Simulation summary

Compound, Space group, Method, Result
ZrIBr, R3m, r2SCAN+D4, unit cell volume (hexagonal axes) 255.9 Å³; number of formula units Z 3
lutetium zinc hafnium fluoride (Lu2Zn5Hf5F36), P-1, PBE0, unit cell volume 879.4 Å³; number of formula units Z 1
scandium bismuth oxide (ScBiO4), Cmmm, LDA, unit cell volume 150.3 Å³; number of formula units Z 2
copper palladium phosphide (CuPdP), F-43m, PBEsol, unit cell volume 170.3 Å³; number of atoms in the cell 12